Calculated properties

CsRbAuCl (space group R3m, rhombohedral) | DFT (r2SCAN) | unit-cell volume (hexagonal axes, 12 atoms) 505.7 Å³ | volume per atom 42.14 Å³
YMgAl (space group P-62m, hexagonal) | DFT (PBEsol) | unit-cell volume (Z = 3) 205.3 Å³ | volume per atom 22.81 Å³
MnCoC2O6 (space group R-3, rhombohedral) | DFT (PBE) | unit-cell volume (hexagonal axes) 300.3 Å³ | number of atoms in the cell 30
Ni3Ge (space group I4/mmm, tetragonal) | r2SCAN+rVV10 | unit-cell volume (Z = 2) 87.45 Å³ | volume per atom 10.93 Å³
Ba3BiN (space group P63/mmc, hexagonal) | r2SCAN+rVV10 | unit-cell volume (Z = 2) 335.0 Å³ | volume per atom 33.50 Å³
Ba2LaRuO6 (space group R-3, rhombohedral) | CHGNet 0.3.0+D3(BJ) (machine-learned potential) | unit-cell volume (hexagonal axes, 30 atoms) 474.9 Å³
Mn5B3 (space group I4/mcm) | DFT (r2SCAN) | unit-cell volume (32 atoms) 292.5 Å³
Ca2PbZrO6 (space group Fm-3m) | DFT (PBEsol) | unit-cell volume (40 atoms) 568.6 Å³